DFT results

| Compound | Space group | Case | Theory | Remark | Result | experiment |
|---|---|---|---|---|---|---|
| AlF₇Zr | Imma | - | GGA-PBE | - | mean atomic volume 16.0 Å3/atom | - |
| wolframite-type ScTaO4 | P2/c | - | PET-OMAD-S (machine-learned potential) | - | mean atomic volume 11.6 Å3/atom | - |
| O₂Si | I4/m | - | r2SCAN+rVV10 | - | density ρ 2.27 g/cm³; formation energy with respect to competing phases 30 meV/atom; cohesive energy E_c 6.53 eV atom⁻¹ | O2Si (hexagonal quartz-like): density 2.65 g/cm³; O2Si (α-quartz, P3121): cohesive energy 1857 kJ/mol (298 K, atomisation enthalpy at 25 °C) |
| C₂HfTaV | R3m | - | GGA-PBEsol | - | density ρ 11.79 g/cm³; mean nearest-neighbour (NN) spacing 2.145 Å; unit-cell edge length a 3.108 Å; c lattice constant 21.94 Å; average distance from the Hf site to its 3 nearest neighbors 2.196 Å | - |
| GaInSSe | R3m | ultrathin sheet, 1 layer | PET-MAD-S 1.6+D3(BJ) (machine-learned potential) | - | cleaving energy 0.29 J/m² | - |
| MoTaW | P3m1 | - | GGA-PBEsol | - | unit-cell edge length a 4.489 Å; c lattice constant 2.769 Å; density ρ 15.84 g/cm³; mean nearest-neighbour (NN) spacing 2.741 Å | - |
| AsBeNb₄ | P4/mcc | - | r²SCAN | - | calculated electronic band gap 0.00 eV | - |
| LiCuMgS2 | P3m1 | - | GGA-PBEsol | - | calculated electronic band gap 1.43 eV | - |
| NaCl-type MgSe | - | +3% uniaxial strain along [110] | GGA-PBEsol | - | Poisson's ratio (Voigt–Reuss–Hill average) 0.217; longitudinal acoustic velocity (polycrystalline average) 5.296 km s⁻¹; polycrystalline shear wave velocity 3.182 km s⁻¹; Debye temperature from elastic constants 382.5 K | - |
| ClO₄Sb₂Y | P4/mmm | - | HSE | - | calculated electronic band gap 1.69 eV | - |
| Rb2NiPdF6 | I4/mmm | - | r2SCAN+U | - | density ρ 5.10 g/cm³; formation energy with respect to competing phases 2 meV/atom | - |
| PY | Fm3̄m | - | GGA-PBEsol | - | density of electronic states g(E) within roughly 0.2 eV on either side of the Fermi level 0.116 states/eV per atom; direction-averaged ω_p 2.547 eV; orientation-averaged ρλ product 53.33 10⁻¹⁶ Ω m² | - |
| zinc-blende AsB | - | +1% biaxial strain in the (001) plane | HSE06+D3(BJ) | - | calculated E_g (direct) 3.943 eV | unstrained AsB (F-43m): smallest direct gap 4.12 eV (298 K, ellipsometry) |
| Li5CrMn3As4 | Cm | - | r²SCAN | - | density ρ 4.16 g/cm³; cohesive energy E_c 3.14 eV atom⁻¹ | - |
| Cl₈Fe₂O₂Tl₇ | P4/mmm | - | r²SCAN | - | maximum local moment m_max 3.73 μ_B; volume magnetization μ_0M 0.00 T; energy change from FM to the most stable non-FM ordering -50 meV per magnetic atom | - |
| AlB₂N₃ | I4̄m2 | +0.5% biaxial strain in the (100) plane | DFT-LDA | doubtful | harmonic average of the effective mass of holes over crystal directions 0.817 m0 | - |
| BaNi3In5 | P6/mmm | - | r²SCAN | - | maximum local moment m_max 0.14 μ_B; volume magnetization μ_0M 0.02 T; magnitude of the spin polarization at the Fermi level 30 %; energy change from FM to the most stable non-FM ordering 0.0 meV per magnetic atom | - |
| I₂La₂P | P3̄m1 | - | vdW-DF-cx | - | exfoliation energy 14.7 meV/Å^2 | - |
| NbO | Pm-3m | - | GGA-PBEsol | without LO-TO splitting | highest Γ-point phonon frequency 511 1/cm | - |
| EuZnIn | P63/mmc | - | r²SCAN | - | enthalpy of formation -0.47 eV atom⁻¹ | - |
| GeMgNa₄ | P4/nmm | - | r²SCAN | - | calculated electronic band gap 0.00 eV | - |
| GaN₂Sc | R3̄m | at 4 GPa | GGA-PBEsol | - | softest optical mode frequency at q = 0 (negative if unstable) 144.3 1/cm; average κ_L at room temperature 12.92 W m⁻¹ K⁻¹; lattice thermal conductivity perpendicular to the c axis at room temperature 13.84 W m⁻¹ K⁻¹; phonon thermal conductivity along the c-axis at room temperature 11.07 W m⁻¹ K⁻¹; directionally averaged lattice thermal conductivity at room temperature without isotope scattering 13.01 W m⁻¹ K⁻¹ | - |
| NaTl-type LiZn | Fd3̄m | +3.6% shear strain between [001] and [110] | GGA-PBEsol | - | mean nearest-neighbour (NN) spacing 2.576 Å; minimum first-shell coordination distance d_min of Li 2.571 Å; largest Li–ligand distance in the first coordination shell 2.674 Å | - |
| 10^19 cm⁻³ Si in AlGaN with 30% Al, grown at 1200 °C and Δμ(N) = −1 eV | - | - | VASP (PBEsol, Makov-Payne) | the most electrons that any dose of the donor gives | log10 of the maximum achievable doping in cm⁻³ 20.46 | - |